We ran r²SCAN on the (113) surface of Pd15AgSn4 [P4/mmm] and found that its surface energy is 1.37 J/m2.

When an In4MgN4Ni14Sb(10-1) slab [P21/m, monoclinic] (no spin) is calculated with r²SCAN, the surface energy is 1.17 J/m2.

When an AlBaGa(100) slab [P4/nmm, tetragonal] (4.4 Å film) is calculated with SCAN+rVV10 (remark: doubtful: it includes the strain energy of another functional's geometry), the surface energy is 0.81 J/m2.

When a Bi3InSe6(0001) slab [R3m, rhombohedral] is calculated with r²SCAN+rVV10, the surface energy is 0.15 J/m2.

When a BaMn3O14P4(10-1) slab [P21/c, monoclinic] (terminated by a half layer of O, with Mn, a half layer of O, a half layer of O, P, a half layer of O and O beneath) is calculated with r²SCAN+U, the surface energy is 0.80 J/m2.

We ran HSE06 on an Al8Cr(001) slab [I4/mmm, tetragonal] (3.9 Å film) (remark: doubtful: it includes the strain energy of another functional's geometry) and found that its surface energy is 1.16 J/m2.

When a Ca3Ga5(010) slab [Cmcm, orthorhombic] (terminated by 2 Ca, with 2 Ga beneath) is calculated with r²SCAN, the surface energy is 0.70 J/m2.

When a N2TaY(110) slab [Pnma, orthorhombic] is calculated with r²SCAN, the surface energy is 1.81 J/m2.

We ran PET-OMat-S (machine-learned potential) on a C2S2Ti3Zr(11-20) slab [P3m1, trigonal] (8.1 Å film) and found that its surface energy is 2.06 J/m2.

When the (100) surface of Ba2V2Te2O11 [P21/m] (ending in 2 O over 2 Ba) is calculated with r²SCAN, the surface energy is 0.53 J/m2.

When an O4TaV(010) slab [P21/c, monoclinic] (9.4 Å film) is calculated with HSE06, the surface energy is 1.17 J/m2.

We ran r²SCAN+rVV10 on a LaSb2Zn(110) slab [P21/c, monoclinic] and found that its surface energy is 0.68 J/m2.

We ran r²SCAN on a hexagonal InNi2(11-20) slab (InNi2-terminated, with InNi2 beneath) and found that its surface energy is 1.37 J/m2.

We ran r²SCAN+D3(BJ) on the (110) surface of Zr2Al3 [P4/m] (9.4 Å film) (remark: doubtful: it includes the strain energy of another functional's geometry) and found that its surface energy is 2.49 J/m2.

When an IrLi2Mg(211) slab [P-43m, cubic] is calculated with r²SCAN, the surface energy is 0.90 J/m2.

We ran r²SCAN on a Cu4PdY(211) slab [F-43m, cubic] and found that its surface energy is 1.59 J/m2.

We ran r²SCAN on a BaS6Y4(100) slab [Cmcm, orthorhombic] (BaS6Y4-terminated, with BaS6Y4 beneath) and found that its surface energy is 0.92 J/m2.

When a rock-salt NpS(001) slab (5.4 Å film) is calculated with PBEsol, the surface energy is 1.08 J/m2.

We ran r²SCAN+rVV10 on a chalcopyrite CdSb2Si(114) slab (remark: may be polar) and found that its surface energy is 0.71 J/m2.

When the (10-11) surface of FeNiP [P-62m] is calculated with r²SCAN, the surface energy is 1.56 J/m2.

When a GaKS2(211) slab [I-42d, tetragonal] is calculated with r²SCAN, the surface energy is 0.46 J/m2.

We ran r²SCAN on a GeLa2Pt3(111) slab [Pmm2, orthorhombic] and found that its surface energy is 0.95 J/m2.

We ran r²SCAN on an AuDyPt(102) slab [Pnma, orthorhombic] and found that its surface energy is 1.30 J/m2.

We ran r²SCAN on an ordered Ga0.25Al0.75P(210) slab [P-43m, cubic] (terminated by a half layer of GaAl, with 2 P beneath) and found that its surface energy is 1.43 J/m2.

We ran HSE06 on a Ga2InTe4(101) slab [I-42m, tetragonal] (16.3 Å film) (remark: doubtful: it includes the strain energy of another functional's geometry) and found that its surface energy is 0.19 J/m2.

When a Hg2MgSe4Zn(001) slab [I-42m, tetragonal] is calculated with r²SCAN, the surface energy is 0.21 J/m2.

When a Bi3O7Ta(110) slab [C2221, orthorhombic] (terminated by a half layer of O, with Bi, Bi, a half layer of O and O beneath) is calculated with r²SCAN, the surface energy is 0.49 J/m2.

When an AgAl3K(101) slab [I4mm, tetragonal] is calculated with r²SCAN, the surface energy is 0.64 J/m2.

We ran r²SCAN on a Bi3CoHf3Ir2(010) slab [Imm2, orthorhombic] (no spin) and found that its surface energy is 1.49 J/m2.

We ran r²SCAN on an ordered Cd0.75Zn0.25Se(331) slab [P-43m, cubic] and found that its surface energy is 0.49 J/m2.

When an AlO6SbTi(010) slab [Pnc2, orthorhombic] is calculated with r²SCAN, the surface energy is 1.90 J/m2.

When an Al5Se8(001) slab [F-43m, cubic] (15.6 Å film) is calculated with r²SCAN, the surface energy is 0.12 J/m2.